Computed values

According to DFT (r2SCAN), IrCo2Al2Ga in I4/mmm (remark: another spin order may be lower) has a magnetic moment of 0.75 μB per formula unit.

According to DFT (r2SCAN), SrMg(CO3)2 in R-3c has a magnetic moment of 0.00 μB per formula unit.

According to r2SCAN+SOC, MnSb₂ in I4/mcm, no. 140 (remark: other calculations of this phase find no net moment) has a magnetic moment of 3.44 μB per formula unit.

According to hybrid DFT (HSE06), LiSCN in R3m has a magnetic moment of 0.00 μB per formula unit.

At the DFT-PBEsol level, Cu2Fe2PAs in P4mm shows a magnetic moment of 0.26 μB per formula unit.

At the DFT (r2SCAN) level, TiFeAl in Imma shows a magnetic moment of 1.12 μB per formula unit.

At the DFT (r2SCAN) level, La₃InTe₆ in Pnnm, no. 58 shows a magnetic moment of 0.00 μB per formula unit.

At the DFT (r2SCAN) level, Hf₃Cu₄Ge₂ in P6̄2m, no. 189 shows a magnetic moment of 0.00 μB per formula unit.

According to r2SCAN+U, KBaCo₂O₄ in I4̄, no. 82 has a magnetic moment of 1.00 μB per formula unit.

At the DFT-PBE level, EuNi₂Sb₂ in I4/mmm, no. 139 shows a magnetic moment of 0.00 μB per formula unit.

At the DFT (LDA) level, Fe₄Al₃Si in P4/mmm, no. 123 (remark: other calculations of this phase find no net moment) shows a magnetic moment of 1.23 μB per formula unit.

According to DFT (r2SCAN), Ba₄Bi₂RhIrO₁₀ in C2, no. 5 has a magnetic moment of 0.00 μB per formula unit.

According to DFT (r2SCAN), Mg₆In₂Sn in P6̄2m, no. 189 has a magnetic moment of 0.00 μB per formula unit.

According to DFT (r2SCAN), KF₃ in I4₁/amd, no. 141 has a magnetic moment of 0.00 μB per formula unit.

At the DFT-PBEsol level, FeRh₂Co in I4̄m2, no. 119 shows a magnetic moment of 4.02 μB per formula unit.

According to r2SCAN+rVV10, LiV₂O₄ spinel has a magnetic moment of 3.00 μB per formula unit.

According to DFT (r2SCAN), SrCa(CO3)2 in Pmc21 has a magnetic moment of 0.00 μB per formula unit.

According to r2SCAN+rVV10, CsKSnI₆ in R3, no. 146 has a magnetic moment of 0.00 μB per formula unit.

At the DFT (r2SCAN) level, Fe₉Si in R3̄m, no. 166 shows a magnetic moment of 22.52 μB per formula unit.

According to r2SCAN+rVV10, Ba₂ZnO₂I₂ in C2/m, no. 12 has a magnetic moment of 0.00 μB per formula unit.

At the DFT (r2SCAN) level, Mn₁₃Fe₂ in P1̄, no. 2 shows a magnetic moment of 0.00 μB per formula unit.

At the hybrid DFT (HSE06) level, Ca₃EuGe₂As₄ in Cm, no. 8 (remark: another spin order may be lower) shows a magnetic moment of 7.0 μB per formula unit.

At the hybrid DFT (HSE06) level, LiNiBr₄ in I4̄, no. 82 shows a magnetic moment of 0.00 μB per formula unit.

At the DFT (r2SCAN) level, Al5N4 in I-4m2 shows a magnetic moment of 0.00 μB per formula unit.

According to DFT (r2SCAN), Sr₂ZnReO₆ in I4/m, no. 87 has a magnetic moment of 1.0 μB per formula unit.

At the DFT (r2SCAN) level, NiRhIrPd in P4mm shows a magnetic moment of 0.00 μB per formula unit.

At the DFT (r2SCAN) level, Y2Co3Ni in C2/c shows a magnetic moment of 3.19 μB per formula unit.

At the DFT (r2SCAN) level, MgRhAs in Pnma, no. 62 shows a magnetic moment of 0.00 μB per formula unit.

At the DFT (r2SCAN) level, LiCuAs₂ in P2₁/c, no. 14 shows a magnetic moment of 0.00 μB per formula unit.

According to DFT (r2SCAN), YCo₂P₂ in I4/mmm, no. 139 has a magnetic moment of 0.00 μB per formula unit.

According to DFT (r2SCAN), Ti₂CoRh in P4/mmm, no. 123 has a magnetic moment of 1.6 μB per formula unit.

At the DFT (r2SCAN) level, CaZrSiO₅ in P1̄, no. 2 shows a magnetic moment of 0.00 μB per formula unit.